When Li2ScO2F in No. 59 is calculated with DFT-r2SCAN, the energy above the hull (EAH) is 35 meV per atom, the E_coh is 5.48 eV/atom and the crystallographic density Dx is 3.18 g/cc. When the lanthanum iridium silicide LaIrSi in No. 129 is calculated with DFT-r2SCAN, the energy above the hull (EAH) is 81 meV per atom, the E_coh is 6.26 eV/atom, the crystallographic density Dx is 9.00 g/cc and the formation energy E_f calculated with spin–orbit coupling (SOC) is -1.007 eV/atom. We ran DFT-r2SCAN on BaAcPuO6 in P-31c and found that its energy above the hull (EAH) is 84 meV per atom, its E_coh is 5.83 eV/atom, its crystallographic density Dx is 7.03 g/cc and its formation energy E_f calculated with spin–orbit coupling (SOC) is -3.032 eV/atom. We ran DFT-r2SCAN on the lithium lead platinum oxide Li4PbPtO6 in No. 5 and found that its energy above the hull (EAH) is 0.0 meV per atom, its E_coh is 4.21 eV/atom, its crystallographic density Dx is 7.13 g/cc and its formation energy E_f calculated with spin–orbit coupling (SOC) is -1.540 eV/atom. We ran DFT-r2SCAN on Na2Pb(SeO4)2 in No. 166 and found that its energy above the hull (EAH) is 22 meV per atom, its E_coh is 3.78 eV/atom, its crystallographic density Dx is 5.04 g/cc and its formation energy E_f calculated with spin–orbit coupling (SOC) is -1.231 eV/atom. When C6H10N18O4 in No. 14 is calculated with r2SCAN+rVV10, the energy above the hull (EAH) is 483 meV per atom, the E_coh is 4.33 eV/atom and the crystallographic density Dx is 1.81 g/cc. As measured, Ca2MnAl2Si3O12(OH) (P21/m) has a density of 3.4 g/cm³ (piemontite). We ran r2SCAN+U on Ca2MnAl2Si3O12(OH) in P21/m and found that its energy above the hull (EAH) is 0.0 meV per atom and its crystallographic density Dx is 3.48 g/cc. We ran r2SCAN+rVV10 on C36H34O4 in P-1 and found that its energy above the hull (EAH) is 165 meV per atom, its E_coh is 5.10 eV/atom and its crystallographic density Dx is 1.37 g/cc. When C12H20N2O2 in P-1 is calculated with r2SCAN+rVV10, the energy above the hull (EAH) is 108 meV per atom, the E_coh is 4.54 eV/atom and the crystallographic density Dx is 1.28 g/cc. When the cesium magnesium zinc fluoride Cs3MgZn2F9 in No. 164 is calculated with DFT-r2SCAN, the energy above the hull (EAH) is 45 meV per atom, the E_coh is 3.96 eV/atom and the crystallographic density Dx is 5.38 g/cc. When the iron titanium oxide Fe7Ti3O15 in No. 9 is calculated with r2SCAN+U, the energy above the hull (EAH) is 30 meV per atom and the crystallographic density Dx is 4.95 g/cc. We ran r2SCAN+rVV10 on Cs2OSeCl4 in Cmcm and found that its energy above the hull (EAH) is 22 meV per atom, its E_coh is 3.07 eV/atom and its crystallographic density Dx is 3.39 g/cc. We ran DFT-r2SCAN on double perovskite Ca2MgTeO6 and found that its energy above the hull (EAH) is 0.0 meV per atom, its E_coh is 5.07 eV/atom, its crystallographic density Dx is 4.67 g/cc and its formation energy E_f calculated with spin–orbit coupling (SOC) is -2.543 eV/atom. When Li4BaN2 in I41/amd is calculated with DFT-r2SCAN, the energy above the hull (EAH) is 0.0 meV per atom, the E_coh is 3.05 eV/atom and the crystallographic density Dx is 3.10 g/cc. When Ni(UO2)2(AsO4)2·12H2O in P-1 is calculated with r2SCAN+U+rVV10, the energy above the hull (EAH) is 0.0 meV per atom, the crystallographic density Dx is 3.37 g/cc and the formation energy E_f calculated with spin–orbit coupling (SOC) is -1.490 eV/atom. We ran r2SCAN+rVV10 on the rubidium samarium yttrium sulfide Rb3SmY2S6 in No. 12 (remark: 4f levels left out) and found that its energy above the hull (EAH) is 1 meV per atom and its crystallographic density Dx is 3.93 g/cc. When K3Pr(PO4)2 in No. 11 is calculated with DFT-r2SCAN (remark: 4f levels left out), the energy above the hull (EAH) is 0.0 meV per atom and the crystallographic density Dx is 3.68 g/cc. We ran r2SCAN+U on nickel dinitrate (Ni(NO3)2) in No. 205 and found that its energy above the hull (EAH) is 0.0 meV per atom and its crystallographic density Dx is 2.98 g/cc. When C18H20Ag2N4O6S2 in No. 2 is calculated with r2SCAN+rVV10, the energy above the hull (EAH) is 240 meV per atom, the E_coh is 4.74 eV/atom and the crystallographic density Dx is 2.18 g/cc. We ran r2SCAN+rVV10 on FrAgPuSe3 in Cmcm and found that its energy above the hull (EAH) is 0.0 meV per atom, its crystallographic density Dx is 7.34 g/cc and its formation energy E_f calculated with spin–orbit coupling (SOC) is -1.321 eV/atom. We ran r2SCAN+rVV10 on the rubidium neptunium chloride RbNp2Cl6 in No. 2 and found that its energy above the hull (EAH) is 90 meV per atom, its E_coh is 4.38 eV/atom, its crystallographic density Dx is 4.64 g/cc and its formation energy E_f calculated with spin–orbit coupling (SOC) is -2.255 eV/atom. Experiment gives KInP2S7 (phase not stated) a density of 2.686 g/cm³ (single crystal, calculated from X-ray cell). When KInP2S7 in C2 is calculated with r2SCAN+rVV10, the energy above the hull (EAH) is 0.0 meV per atom, the E_coh is 3.57 eV/atom and the crystallographic density Dx is 2.70 g/cc. We ran DFT-r2SCAN on K2UGeO6 in No. 84 and found that its energy above the hull (EAH) is 0.0 meV per atom, its E_coh is 5.39 eV/atom, its crystallographic density Dx is 4.96 g/cc and its formation energy E_f calculated with spin–orbit coupling (SOC) is -2.594 eV/atom.